Calculated properties

r2SCAN + SOC predicts that MoTeO6 (No. 148) has a spin-splitting energy ΔE (VB) of 0.00 meV, a valence-band spin-splitting coefficient α of 0.00 eV Å, a conduction-electron spin splitting of 0.00 meV and a spin-splitting strength α in the conduction band of 0.00 eV Å.
r2SCAN + SOC predicts that sodium lithium zirconium oxide (Na2Li2ZrO4) (No. 12) has a spin-splitting energy ΔE (VB) of 0.00 meV, a valence-band spin-splitting coefficient α of 0.00 eV Å, a conduction-electron spin splitting of 0.00 meV and a spin-splitting strength α in the conduction band of 0.00 eV Å.
r2SCAN + SOC gives potassium tin phosphide (KSnP) (No. 160) a spin-splitting energy ΔE (VB) of 10 meV and a conduction-electron spin splitting of 46 meV.
r2SCAN + SOC gives potassium cadmium phosphide (KCd4P3) (No. 166) a spin-splitting energy ΔE (VB) of 0.00 meV, a valence-band spin-splitting coefficient α of 0.00 eV Å, a conduction-electron spin splitting of 0.00 meV and a spin-splitting strength α in the conduction band of 0.00 eV Å.
r2SCAN + SOC gives Na2CaGeCl6 (No. 146) a spin-splitting energy ΔE (VB) of 0.00 meV, a conduction-electron spin splitting of 61 meV and a spin-splitting strength α in the conduction band of 0.25 eV Å.
r2SCAN + SOC predicts that intermetallic Fr3Ag3Bi2 (No. 166) has a spin-splitting energy ΔE (VB) of 0.00 meV, a valence-band spin-splitting coefficient α of 0.00 eV Å, a conduction-electron spin splitting of 0.00 meV and a spin-splitting strength α in the conduction band of 0.00 eV Å.
r2SCAN + SOC predicts that Pb2BrCl3 (P3m1) has a spin-splitting energy ΔE (VB) of 81 meV and a conduction-electron spin splitting of 0.00 meV.
r2SCAN + SOC predicts that thallium indium gallium chloride (TlIn2GaCl6) (No. 146) has a spin-splitting energy ΔE (VB) of 1 meV, a conduction-electron spin splitting of 10 meV and a spin-splitting strength α in the conduction band of 0.14 eV Å.
r2SCAN + SOC gives SrReN3 (C2/c) a spin-splitting energy ΔE (VB) of 0.00 meV, a valence-band spin-splitting coefficient α of 0.00 eV Å, a conduction-electron spin splitting of 0.00 meV and a spin-splitting strength α in the conduction band of 0.00 eV Å.
r2SCAN + SOC gives Na2BeGeTe4 (No. 82) a spin-splitting energy ΔE (VB) of 28 meV, a valence-band spin-splitting coefficient α of 0.38 eV Å, a conduction-electron spin splitting of 6 meV and a spin-splitting strength α in the conduction band of 0.11 eV Å.
r2SCAN + SOC predicts that C3H4N9O3Rb (No. 2) has a spin-splitting energy ΔE (VB) of 0.00 meV, a valence-band spin-splitting coefficient α of 0.00 eV Å, a conduction-electron spin splitting of 0.00 meV and a spin-splitting strength α in the conduction band of 0.00 eV Å.
r2SCAN + SOC predicts that C18H10Br2N2O4 (No. 14) has a spin-splitting energy ΔE (VB) of 0.00 meV, a valence-band spin-splitting coefficient α of 0.00 eV Å, a conduction-electron spin splitting of 0.00 meV and a spin-splitting strength α in the conduction band of 0.00 eV Å.
r2SCAN + SOC predicts that indium telluride (In2Te5) (No. 12) has a spin-splitting energy ΔE (VB) of 0.00 meV, a valence-band spin-splitting coefficient α of 0.00 eV Å, a conduction-electron spin splitting of 0.00 meV and a spin-splitting strength α in the conduction band of 0.00 eV Å.
r2SCAN + SOC gives Li2SnP2O7 (No. 2) a spin-splitting energy ΔE (VB) of 0.00 meV, a valence-band spin-splitting coefficient α of 0.00 eV Å, a conduction-electron spin splitting of 0.00 meV and a spin-splitting strength α in the conduction band of 0.00 eV Å.
r2SCAN + SOC predicts that potassium copper niobium sulfide (K3Cu3Nb2S8) (No. 15) has a spin-splitting energy ΔE (VB) of 0.00 meV, a valence-band spin-splitting coefficient α of 0.00 eV Å, a conduction-electron spin splitting of 0.00 meV and a spin-splitting strength α in the conduction band of 0.00 eV Å.
r2SCAN + SOC gives gallium tin fluoride (Ga2SnF8) (No. 164) a spin-splitting energy ΔE (VB) of 0.00 meV, a valence-band spin-splitting coefficient α of 0.00 eV Å, a conduction-electron spin splitting of 0.00 meV and a spin-splitting strength α in the conduction band of 0.00 eV Å.
r2SCAN + SOC gives C16H11N5S2 (No. 2) a spin-splitting energy ΔE (VB) of 0.00 meV, a valence-band spin-splitting coefficient α of 0.00 eV Å, a conduction-electron spin splitting of 0.00 meV and a spin-splitting strength α in the conduction band of 0.00 eV Å.
r2SCAN + SOC predicts that PbTi(BO3)2 (No. 148) has a spin-splitting energy ΔE (VB) of 0.00 meV, a valence-band spin-splitting coefficient α of 0.00 eV Å, a conduction-electron spin splitting of 0.00 meV and a spin-splitting strength α in the conduction band of 0.00 eV Å.
r2SCAN + SOC predicts that InSeCl (P21/c) has a spin-splitting energy ΔE (VB) of 0.00 meV, a valence-band spin-splitting coefficient α of 0.00 eV Å, a conduction-electron spin splitting of 0.00 meV and a spin-splitting strength α in the conduction band of 0.00 eV Å.
r2SCAN + SOC predicts that CeSe4Cl6 (No. 2) has a spin-splitting energy ΔE (VB) of 0.00 meV, a valence-band spin-splitting coefficient α of 0.00 eV Å, a conduction-electron spin splitting of 0.00 meV and a spin-splitting strength α in the conduction band of 0.00 eV Å.
r2SCAN + SOC gives copper gallium tin sulfide (CuGaSnS4) (No. 82) a spin-splitting energy ΔE (VB) of 0.00 meV, a valence-band spin-splitting coefficient α of 0.07 eV Å, a conduction-electron spin splitting of 0.00 meV and a spin-splitting strength α in the conduction band of 0.07 eV Å.
r2SCAN + SOC gives C8H11N9O5 (No. 11) a spin-splitting energy ΔE (VB) of 0.00 meV, a valence-band spin-splitting coefficient α of 0.00 eV Å, a conduction-electron spin splitting of 0.00 meV and a spin-splitting strength α in the conduction band of 0.00 eV Å.
r2SCAN + SOC predicts that Ra2SrPoO6 (No. 148) has a spin-splitting energy ΔE (VB) of 0.00 meV, a valence-band spin-splitting coefficient α of 0.00 eV Å, a conduction-electron spin splitting of 0.00 meV and a spin-splitting strength α in the conduction band of 0.00 eV Å.
r2SCAN + SOC gives Rb2Pt3Te4 (Fmmm) a spin-splitting energy ΔE (VB) of 0.00 meV, a valence-band spin-splitting coefficient α of 0.00 eV Å, a conduction-electron spin splitting of 0.00 meV and a spin-splitting strength α in the conduction band of 0.00 eV Å.
r2SCAN + SOC gives Ra2PoBr2 (No. 164) a spin-splitting energy ΔE (VB) of 0.00 meV, a valence-band spin-splitting coefficient α of 0.00 eV Å, a conduction-electron spin splitting of 0.00 meV and a spin-splitting strength α in the conduction band of 0.00 eV Å.
r2SCAN + SOC predicts that cadmium thorium fluoride (CdThF6) (No. 225) has a spin-splitting energy ΔE (VB) of 0.00 meV, a valence-band spin-splitting coefficient α of 0.00 eV Å, a conduction-electron spin splitting of 0.00 meV and a spin-splitting strength α in the conduction band of 0.00 eV Å.
r2SCAN + SOC gives K2Sc2TiS6 (C2/m) a spin-splitting energy ΔE (VB) of 0.00 meV, a valence-band spin-splitting coefficient α of 0.00 eV Å, a conduction-electron spin splitting of 0.00 meV and a spin-splitting strength α in the conduction band of 0.00 eV Å.
r2SCAN + SOC predicts that potassium magnesium antimonide (KMg4Sb3) (No. 123) has a spin-splitting energy ΔE (VB) of 0.00 meV, a valence-band spin-splitting coefficient α of 0.00 eV Å, a conduction-electron spin splitting of 0.00 meV and a spin-splitting strength α in the conduction band of 0.00 eV Å.
r2SCAN + SOC gives rubidium sodium indium bromide (RbNa2InBr4) (No. 10) a spin-splitting energy ΔE (VB) of 0.00 meV, a valence-band spin-splitting coefficient α of 0.00 eV Å, a conduction-electron spin splitting of 0.00 meV and a spin-splitting strength α in the conduction band of 0.00 eV Å.